Simulation summary

r2SCAN+U run on Ba4MnSb3O12 [Im-3m], T/K = 300 (remark: metallic, and in good metals electrons carry most of the heat; the lattice part leaves out scattering by electrons, so may be too high) finished: isotopically pure lattice thermal conductivity = 3.7 W/(m K), isochoric heat capacity = 2.48 MJ/(m³ K), heat capacity weighted anharmonic linewidth percent of frequency = 3.1, cubic forces at classical thermal displacements percent of harmonic = 18